Computed values

formula	space group	case	method	remark	result
MnFeAl2	Pmmm	-	DFT-r2SCAN	metallic, and in good metals electrons carry most of the heat	ratio of bulk to shear moduli (K/G) 1.45; longitudinal acoustic velocity 6.56 km/s; transverse speed of sound 3.93 km/s; average elastic wave velocity vm 4.35 km/s; Debye temperature θD 547 K; minimum lattice thermal conductivity 1.4 W/(m·K)
tetragonal CaRuSn intermetallic	P4/nmm, #129	(100) facet, 9.0 Å film	DFT-r2SCAN	-	vacuum work function 3.61 eV
rhombohedral barium hexafluororhodate(IV)	R-3m, #166	-	DFT-r2SCAN	-	Ba 5p orbital occupancy per atom 6.0; band center ε_5p − E_VBM of occupied Ba states -10.37 eV; Rh 4d orbital occupancy per atom 6.6; band center ε_4d − E_VBM of occupied Rh states -3.35 eV; F 2p orbital occupancy per atom 5.6; band center ε_2p − E_VBM of occupied F states -3.67 eV
tetragonal Zn2Fe2OTe3	P-4m2, #115	-	DFT-r2SCAN	-	site magnetic moment (max.) 3.19 μ_B; μ0M 0.00 T; energy by which FM order is favored over the best competing order -209 meV per magnetic atom
DyNiAl	P-62m	-	DFT-r2SCAN	-	avg. Im ε_inter for λ from 800 to 2500 nm 35
film of P-3m1 SnS2(0001) on P-6m2 InSe(0001), lattice match 2	-	-	r2SCAN+rVV10	-	work of separation W_sep 0.215 J/m2; minimum interfacial distance 3.48 angstrom; interface dipole -0.0178 eV
GaP(001)/AuSn interface	-	-	DFT-r2SCAN	-	γ_int 0.74 J/m2
amorphous Sr39Ta31Zr30 oxide	-	-	r2SCAN+rVV10	a learned potential made the glass	mean Z*_O -2.32 e; mean Z*_Sr 2.59 e; mean Z*_Ta 5.35 e; mean Z*_Zr 4.75 e